## Co4B glass
r²SCAN results
remark: a learned potential made the glass
vibrational entropy at 300 K: 3.04 k_B per atom
zero-point energy per atom: 48.4 meV/atom

## TiCoSi [P-62m]
PBEsol+DMFT results
Sommerfeld parameter γ: 7.485 mJ/(mol K²)

## SrMgPd [P-62m]
r²SCAN results
energy above hull (E_hull): 19 meV/atom
E_coh: 3.05 eV per atom
total density of states (TDOS) at EF: 0.36 per eV per atom
bare electronic specific heat coefficient γ: 2.58 mJ/(mol K²)
ρ_calc: 4.85 g/cm³

## HfZrAl2 [P4/mmm]
r²SCAN results
energy above hull (E_hull): 82 meV/atom
E_coh: 5.24 eV per atom
total density of states (TDOS) at EF: 0.65 per eV per atom
bare electronic specific heat coefficient γ: 6.12 mJ/(mol K²)
ρ_calc: 7.11 g/cm³
energy of formation including the spin-orbit interaction: -0.435 eV per atom

## SrCuGa2Al [I-4m2]
r²SCAN results
energy above hull (E_hull): 75 meV/atom
E_coh: 3.39 eV per atom
total density of states (TDOS) at EF: 0.32 per eV per atom
bare electronic specific heat coefficient γ: 3.80 mJ/(mol K²)
ρ_calc: 5.35 g/cm³

## BaRh3Sn2 [P6/mmm]
PBEsol+DMFT results
Sommerfeld parameter γ: 5.514 mJ/(mol K²)

## K6InTe4Cl [P63mc]
r2SCAN+rVV10 results
50 K vibrational entropy: 112 J/(mol K)
100 K vibrational entropy: 259 J/(mol K)
200 K vibrational entropy: 446 J/(mol K)
298 K vibrational entropy: 562 J/(mol K)
600 K vibrational entropy: 769 J/(mol K)
1000 K vibrational entropy: 922 J/(mol K)

## Pd7In2Ga2 [P-1]
r²SCAN results
energy above hull (E_hull): 66 meV/atom
E_coh: 4.11 eV per atom
total density of states (TDOS) at EF: 0.35 per eV per atom
bare electronic specific heat coefficient γ: 9.1 mJ/(mol K²)
ρ_calc: 10.44 g/cm³